crystal; theory; cell volume [Å³]; number of formula units Z
Heusler Ni₂ZnGe; DFT-PBEsol; 187.5; 4